Simulation summary

Crystal & Symmetry & Functional & Remark & Result \\
\hline
Cd₃HgSeTe₃ & Cm, #8 & HSE & - & cell volume 539.9 Å³; number of atoms in the cell 16; volume per atom 33.74 Å³ \\
strontium magnesium ruthenium germanide SrMgRu₂Ge₂ & P4mm, #99 & r²SCAN & - & cell volume 122.3 Å³; number of formula units Z 1 \\
K3LuBr6 & R3 & r2SCAN+rVV10 & - & cell volume (hexagonal axes, Z = 3) 1082 Å³; volume per atom 36.06 Å³ \\
Zn₂SSe & P3m1, #156 & GGA-PBE & - & cell volume (4 atoms) 87.29 Å³ \\
Bi₂TeS₂ & R3m, #160 & r2SCAN+D4 & - & cell volume (hexagonal axes, Z = 3) 435.6 Å³ \\
plutonium iridium boride PuIr₃B₂ & P6/mmm, #191 & MS-PBEl & - & cell volume 79.25 Å³; number of atoms in the cell 6 \\
Ba-Hg-Bi compound BaHgBi & P3m1, #156 & r²SCAN & - & cell volume 108.9 Å³; number of atoms in the cell 3 \\
In2BAs3 & P3m1 & GGA-PBE & - & cell volume 144.9 Å³; number of formula units Z 1 \\
AlB2-type ZrB2 & P6/mmm & HSE & - & cell volume 30.46 Å³; number of atoms in the cell 3 \\
lead silicide PbSi₃ & C2/m, #12 & r²SCAN & - & cell volume 389.4 Å³; number of atoms in the cell 16 \\
Sn₅S₄Se & I4/mmm, #139 & GGA-PBE & - & cell volume (20 atoms) 520.7 Å³ \\
sodium lanthanum titanium oxide NaLaTi₂O₆ & P4/mmm, #123 & PET-MAD-S 1.6 (machine-learned potential) & - & cell volume (10 atoms) 116.5 Å³ \\
lead zirconium fluoride PbZrF₆ & C2/m, #12 & r²SCAN & - & cell volume (32 atoms) 443.5 Å³; volume per atom 13.86 Å³ \\
ZrS3 & P21/m & revPBE & - & cell volume 221.7 Å³; number of formula units Z 2 \\
2H-CdI2 & P-3m1 & r2SCAN+rVV10 & - & cell volume (Z = 1) 107.7 Å³ \\
Zr-In-Al compound Zr₂InAl & Cmmm, #65 & GGA-PBEsol & - & cell volume (8 atoms) 160.6 Å³ \\
titanium niobium carbide TiNb₄C₄ & I4/m, #87 & GGA-PBEsol & - & cell volume (18 atoms) 215.7 Å³; volume per atom 11.98 Å³ \\
Sb₂Se₂S & C2/m, #12 & DFT-LDA & - & cell volume 246.9 Å³; number of atoms in the cell 10 \\
AgCuAs₂S₂ & Pmc2₁, #26 & PET-OMAD-S (machine-learned potential) & - & cell volume 248.9 Å³; number of atoms in the cell 12 \\
lanthanum rhenium silicide LaRe₂Si₂ & Imma, #74 & r²SCAN & - & cell volume (Z = 4) 370.4 Å³ \\
lutetium thallium carbide Lu₂TlC & R3̄m, #166 & r²SCAN & - & cell volume (hexagonal axes) 251.0 Å³; number of formula units Z 3 \\
Hf₅SiN₈ & R3̄m, #166 & GGA-PBE & - & cell volume (hexagonal axes, 42 atoms) 528.0 Å³ \\
Ag-Au-Sn compound Ag₂Au₃Sn & C2, #5 & TPSS & - & cell volume 218.2 Å³; number of atoms in the cell 12 \\
CdHgSSe & Pmm2, #25 & Stillinger-Weber (force field) & - & cell volume (8 atoms) 211.1 Å³; volume per atom 26.39 Å³ \\
LaCoIn & C2/m & r²SCAN & - & cell volume (Z = 4) 270.8 Å³; volume per atom 22.57 Å³ \\
HfZrO₃Te & Pmm2, #25 & GGA-PBE & doubtful: it relaxed to a cell whose proportions differ from the given one's by over 8% & cell volume 121.9 Å³; number of formula units Z 1; volume per atom 20.32 Å³ \\
manganese tin chloride Mn₂SnCl₆ & P3̄1m, #162 & r2SCAN+U+rVV10 & - & cell volume (Z = 1) 223.6 Å³ \\
Pb₂Sn₂Se₃Te & Amm2, #38 & r2SCAN+rVV10 & - & cell volume (16 atoms) 458.2 Å³ \\
CuZnAl₂GeSi₂BN₈ & P2, #3 & HSE & - & cell volume 153.8 Å³; number of atoms in the cell 16 \\
gittinsite (CaZrSi₂O₇) & - & r2SCAN+D3(BJ) & - & cell volume (22 atoms) 271.1 Å³ \\
lanthanum yttrium lutetium oxide La₂YLuO₆ & Pm, #6 & GGA-PBEsol & - & cell volume 143.8 Å³; number of formula units Z 1; volume per atom 14.38 Å³ \\
ilmenite CdTiO3 & R-3 & MACE-MPA-0+D3(BJ) (machine-learned potential) & - & cell volume (hexagonal axes, 30 atoms) 359.1 Å³ \\